r²SCAN+rVV10 run on RuAl(110) on a Mo-ended Mo₂B(001) substrate finished: separation work = 4.99 J/m^2, work of adhesion (capped at twice the metal surface energy) = 4.99 J/m^2, film–substrate separation = 2.29 angstrom
r2SCAN run on V₂MnFe (P4/mmm) finished: μ_V = -1.86 μB, μ_Mn = 2.90 μB, μ_Fe = 2.65 μB
PBEsol run on Pb5Sn2Se2Te5 (R3m) finished: volume per atom = 31 Å^3/atom
r²SCAN+U run on Sr₂NiO₃Cl (P4/nmm) finished: 3d-projected electron count per Ni site in the occupied bands = 8.1, occupied Ni 3d band center relative to the Fermi level = -3.49 eV, 2p-projected electron count per O site in the occupied bands = 5.2, occupied O 2p band center relative to the Fermi level = -2.13 eV, 3p-projected electron count per Cl site in the occupied bands = 5.7, occupied Cl 3p band center relative to the Fermi level = -3.07 eV
r²SCAN+rVV10 run on amorphous Ti54Nb26Bi20 oxide (remark: a learned potential made the glass) finished: harmonic specific heat at 100 K = 0.187 J/g·K, harmonic specific heat at 150 K = 0.283 J/g·K, harmonic specific heat at 200 K = 0.359 J/g·K, harmonic specific heat at 250 K = 0.415 J/g·K, harmonic specific heat at 300 K = 0.456 J/g·K, harmonic specific heat at 400 K = 0.509 J/g·K
r²SCAN+U run on NaFeP₂O₆F₂ (P2₁/c) finished: conduction-band density-of-states effective mass = 26 m0, effective density of states in the conduction band at 300 K = 3.3e+21 cm⁻³, splitting between the lowest CB and the next like-spin CB = 0.00 eV, mh = 21 m0, m*_DOS,h = 15 m0, effective density of states in the valence band at 300 K = 1.4e+21 cm⁻³
r²SCAN+rVV10 run on Cs₃PaTe₈ (I-42m) finished: zz component of the Pa electric-field-gradient tensor in its principal axis system = -14.2 ×10²¹ V/m², protactinium electric field gradient (EFG) asymmetry parameter = 0.00
r2SCAN run on Mg₃Zn₃S₂Te₂Se₂ (Cm) finished: mass per unit volume = 4.076 g/cm3, ⟨dNN⟩ = 2.474 angstrom, a = 18.02 angstrom, lattice constant b = 4.158 angstrom, c lattice constant = 8.353 angstrom, conventional-cell β = 103.7 degrees